First-principles data

Q: What does r²SCAN+rVV10 give for a (0 0 1)-oriented NaCdSb surface in Pnma, no. 62 (outermost layer Na, subsurface Sb, from the bulk band edges)?
A: The surface electron affinity is 3.01 eV.

Q: What does r²SCAN+rVV10 shifted to the HSE06 gap give for C9H12Cl2CuN4 in P-1?
A: The refractive index n (λ → ∞) is 1.75, the optical dielectric constant is 3.06, the real refractive index (589 nm) is 1.79, the zero-frequency electronic birefringence Δn(0) is 0.316, the birefringence Δn at 589 nm is 0.349 and the reciprocal dispersive power is 25.

Q: What does HSE12 give for MnNb2O6 in P42/mnm, no. 136?
A: The maximum local spin moment is 4.413 Bohr magnetons.

Task: estimate the GW (G₀W₀@r²SCAN) result for YAuOS in Cmme, no. 67 (under biaxial strain of +2% in the (001) plane, other dimensions fixed).
Answer: calculated E_gap 1.10 eV